First-principles data

NaMo2O4 (space group P-1) by r2SCAN+U => energy of formation -1.93 eV per atom
In₃HgBa (space group I4mm, #107) by r²SCAN => energy of formation -0.51 eV per atom
BCN (space group P2/m, #10) by r²SCAN => energy of formation -0.68 eV per atom
CoFeSi₂ (space group P4/mmm, #123) by SCAN (remark: doubtful: it includes the strain energy of another functional's geometry) => energy of formation -0.43 eV per atom
zirconium silicon sulfide (space group P4/nmm, #129) by r2SCAN+D4 => energy of formation -1.39 eV per atom
Be₁₀O₇N₂ (space group P3m1, #156) by r²SCAN => energy of formation -2.47 eV per atom
SnRhCoTi (space group F4̄3m, #216) by r²SCAN => energy of formation -0.57 eV per atom
LiVS2 (space group P-3m1) by r²SCAN => energy of formation -1.37 eV per atom
PbK₂F₂Cl₂ (space group I4/mmm, #139) by HSE06 => energy of formation -2.16 eV per atom
CaAgTlF₆ (space group P4₂nm, #102) by r²SCAN => energy of formation -2.53 eV per atom
inverse spinel dizinc stannate (space group P4₃22, #95) by r²SCAN => energy of formation -1.73 eV per atom
Y₃CsN₃ (space group I4/mmm, #139), spin polarization neglected by r2SCAN+rVV10 => energy of formation -1.50 eV per atom
Sn₂Pb₂HgTe₅ (space group Imm2, #44) by PBEsol => energy of formation -0.26 eV per atom
Al₃CuAs₂Te₂ (space group P4̄m2, #115) by LDA => energy of formation -0.38 eV per atom
mercury(II) telluride (space group F4̄3m, #216) by HSE06+D3 => energy of formation -0.20 eV per atom [expt.: formation enthalpy -33.89 kJ/mol]
AlInSr₃Si₂ (space group Imm2, #44) by r2SCAN+SOC (remark: doubtful: it includes the strain energy of another functional's geometry) => energy of formation -0.50 eV per atom
AlCs₂Te₃O₁₂ (space group R3̄m, #166) by r²SCAN => energy of formation -1.53 eV per atom
Sc₃YS₄ (space group Pm3̄m, #221) by revTPSS => energy of formation -2.00 eV per atom
InAgTi₄ (space group Cmmm, #65) by r²SCAN => energy of formation -0.14 eV per atom
OsRbCsO₄ (space group I4̄, #82) by r2SCAN+rVV10 => energy of formation -1.48 eV per atom
cobalt monogermanide (space group P6₃/mmc, #194), initialized in the wurtzite phase by r²SCAN => energy of formation 0.42 eV per atom
Ir₂CaBaN₂ (space group P4̄m2, #115) by PET-MAD-S 1.6 (machine-learned potential) => energy of formation -0.69 eV per atom
Sn₂Ga₂SrBa₂ (space group Immm, #71) by r²SCAN => energy of formation -0.72 eV per atom
Cu₂NiBa (space group R3̄m, #166) by PET-OMat-S (machine-learned potential) => energy of formation 0.00 eV per atom
SiSb (space group C2/m, #12) by r2SCAN+D4 => energy of formation 0.10 eV per atom
Na₃C₂₆(BH₄)₂ (space group P3, #143) by r2SCAN+rVV10 => energy of formation -0.12 eV per atom
LiGeSbF₆ (space group P3, #143) by r2SCAN+rVV10 => energy of formation -2.56 eV per atom
MgLa₅ (space group P4/mmm, #123) by r²SCAN => energy of formation -0.05 eV per atom
C₁₆H₉N₃O₂S₂ (space group P2₁, #4) by r2SCAN+rVV10 => energy of formation 0.06 eV per atom
TiZnAs₂O₆ (space group Cm, #8) by r²SCAN => energy of formation -1.91 eV per atom
Na₂RbBN₂ (space group I4/mmm, #139) by PBEsol => energy of formation -0.54 eV per atom
C₃H₁₁MnNO₈P₂ (space group P1̄, #2) by r2SCAN+U+rVV10 => energy of formation -1.12 eV per atom